DFT results

Compound & Space group & Method & Magnetic moment per formula unit [μB] \\
\hline
Hf2TiN & Immm & r2SCAN & 0.00 \\
Ca4Ag4Al & I4/mmm & PBEsol & 0.00 \\